* LuScCu$_{2}$O$_{2}$Se$_{2}$ (space group P4mm): r²SCAN conventional cell volume (Z = 1) 122.8 Å³, volume per atom 15.35 Å³
* Re4Fe2PtCo3 (space group P4mm): GGA-PBEsol (remark: doubtful) conventional cell volume 125.8 Å³, number of formula units Z 1
* SiGe$_{3}$C$_{4}$ (space group P$\bar{4}$3m): GGA-PBE unit-cell volume (8 atoms) 94.04 Å³
* ZrSiO (space group P4/nmm): GGA-PBEsol cell volume V 78.09 Å³, number of atoms in the cell 6
* Ni$_{2}$AlGe (space group P4/mmm): r²SCAN+rVV10 unit cell volume 47.26 Å³, number of atoms in the cell 4
* Sr$_{2}$Au$_{2}$In$_{3}$ (space group C2/m): r²SCAN volume of the conventional unit cell 369.7 Å³, number of formula units Z 2, volume per atom 26.41 Å³
* La3AgO5 (space group Pbcm): r²SCAN cell volume (Z = 8) 1357 Å³
* Li$_{4}$CuNBr$_{2}$ (space group Immm): r²SCAN+D4 volume of the conventional unit cell 271.5 Å³, number of formula units Z 2
* Cu$_{6}$Si (space group R$\bar{3}$m): SevenNet-l3i5 (machine-learned potential) cell volume (hexagonal axes) 251.3 Å³, number of atoms in the cell 21
* AlIn2Se3 (space group P1): HSE06+D3 conventional cell volume 340.9 Å³, number of atoms in the cell 12
* Rb$_{4}$HCl$_{3}$ (space group Pm$\bar{3}$m): GGA-PBEsol volume of the conventional unit cell (8 atoms) 270.1 Å³, volume per atom 33.76 Å³
* Ca2YCu2Si2S (space group R-3m): r²SCAN volume of the conventional unit cell (hexagonal axes, Z = 3) 488.2 Å³, volume per atom 20.34 Å³
* akimotoite (MgSiO$_{3}$) (space group R$\bar{3}$): r²SCAN volume of the conventional unit cell (hexagonal axes) 262.8 Å³, number of atoms in the cell 30
* cubic Mg$_{2}$Ge: r²SCAN unit cell volume 257.8 Å³, number of atoms in the cell 12, volume per atom 21.48 Å³
* Hf$_{2}$Ti$_{2}$CN$_{3}$ (space group P3m1): HSE06 volume of the unit cell 85.59 Å³, number of formula units Z 1
* Na$_{4}$HgAs$_{2}$ (space group R$\bar{3}$m): r²SCAN unit cell volume (hexagonal axes) 589.7 Å³, number of formula units Z 3, volume per atom 28.08 Å³